{"compound": "cubic VMnFeIr", "space_group": "#216", "system": "193Ir nuclear gamma resonance (NGR) spectrum", "method": "r²SCAN", "iridium isomer shift referenced to metallic iridium [mm/s]": 1.63, "ΔEQ(Ir) [mm/s]": 0.00}
{"compound": "monoclinic BaBO2(OH)", "space_group": "#14", "method": "r²SCAN", "Ba 5p electron count per atom (filled states)": 5.9, "band center ε_5p − E_VBM of occupied Ba states [eV]": -10.45, "H 1s electron count per atom (filled states)": 0.4, "band center ε_1s − E_VBM of occupied H states [eV]": -6.78, "B 2p electron count per atom (filled states)": 1.1, "band center ε_2p − E_VBM of occupied B states [eV]": -3.96}
{"compound": "cubic Cu3Ge", "space_group": "#221", "method": "r²SCAN", "compression modulus [GPa]": 144}
{"compound": "rhombohedral Au3Sn3Bi", "space_group": "#148", "system": "(0001) face, thickness t = 12.1 Å", "method": "HSE06", "D(E) averaged from about 0.2 eV below to about 0.2 eV above EF [states/eV per atom]": 0.512}
{"compound": "gallium(II) sulfide monolayer contacted by yttrium(0001)", "method": "r²SCAN+rVV10", "remark": "the sheet didn't stay whole", "unrelaxed work of separation W_sep [J/m²]": 5.330, "interface distance d [Å]": 1.80, "WF of the contact [eV]": 3.435, "sheet-induced vacuum level shift [eV]": 2.157}
{"compound": "Si18.4Ta13.9O60.3N7.5 glass", "method": "r²SCAN", "remark": "a learned potential made the glass", "formation energy E_f [eV per atom]": -2.670}
{"compound": "tetragonal Ag2BrI", "space_group": "#101", "method": "evGW@r²SCAN", "calculated band gap [eV]": 3.92}
{"compound": "orthorhombic Ca2PO3N", "space_group": "#62", "method": "r²SCAN", "remark": "has imaginary modes; without LO-TO splitting", "highest Γ-point phonon frequency [cm^-1]": 1138}
{"compound": "tetragonal Nb4O5", "space_group": "#137", "system": "vanadium-on-Nb substitution, 1 out of 16", "method": "HSE06", "remark": "doubtful: it includes the strain energy of another functional's geometry", "ΔE_sub [eV]": 0.56}
{"compound": "monoclinic La5Cu2Ag5", "space_group": "#12", "method": "r²SCAN", "Ag 4d electron count per atom (filled states)": 9.7, "DOS-weighted average of E − EF over occupied Ag 4d states [eV]": -5.27}
{"compound": "zircon-type hafnium silicate (110) covered by orthorhombic chromium monoboride (021)", "method": "r²SCAN+rVV10 with HSE06 band edges", "remark": "this method failed a lab check: a barrier's change between two metals on one substrate", "electron barrier height [eV]": 2.71, "hole barrier height [eV]": 4.58}
{"compound": "tetragonal MgMnSe2", "space_group": "#115", "system": "at p = 1.5 GPa", "method": "HSE06", "magnetization M [μB/atom]": 1.25}